Compound	Space group	Theory	Remark	Result
CoPd3	P4/nmm	HISS	another spin order may be lower	total magnetic moment 3.06 μB per formula unit
SiCCl2F6	P21	r2SCAN+rVV10	-	net moment per formula unit 0.00 μB
Fe5PtCoNi3	P4mm	MGGAC	another spin order may be lower	total magnetization 18.84 μB per formula unit
MgNi3B2	P6222	r2SCAN	-	total magnetic moment per formula unit 0.00 μB
FeCoPt2Ni3	P2/m	PBEsol	another spin order may be lower	net moment per formula unit 7.06 μB
ZnGaAlO4	P4122	r2SCAN	-	net magnetic moment 0.00 μB per formula unit
KNaRuO4	Pnna	r2SCAN	-	total spin moment per formula unit 0.00 μB
RbLiScIn3Te6	R3m	r2SCAN	-	total magnetic moment 0.00 μB/formula unit
RhPd8B	P-31m	r2SCAN	-	total magnetization 2.74 μB per formula unit
BaTcF6	R-3	r2SCAN	-	total spin moment 3.00 μB per formula unit
KPuO2(NO3)3	C2/c	r2SCAN	-	magnetic moment 2.00 μB/formula unit
KNiRhCl6	P312	N12-SX	another spin order may be lower	total magnetic moment 2.00 μB/formula unit
Rb4CuSi2O7	P-1	r2SCAN	-	total magnetic moment 0.00 μB per formula unit
Ti3Rh6FeCo2	C2/m	AM05	not the ground state	total magnetic moment 2.56 μB/formula unit
MgNiFeSnSe4	Pmm2	HSE06+D3	the magnetic order is undecided	magnetic moment per formula unit 0.62 μB
Na4FeCl6F	F-43m	r2SCAN+U+rVV10	-	net magnetic moment 0.00 μB/formula unit